| Formula | Symmetry | Method | Total spin moment [μB per formula unit] |
|---|---|---|---|
| AgCdF₃ | Pnma, no. 62 | r²SCAN+rVV10 | 0.00 |
| SrLaScHfO₆ | Pc, no. 7 | DFT (r2SCAN) | 0.00 |
| NbVS₂ | Pnnm, no. 58 | DFT (r2SCAN) | 0.00 |
| GaVO₄ | P4₂/mmc, no. 131 | DFT (r2SCAN) | 0.00 |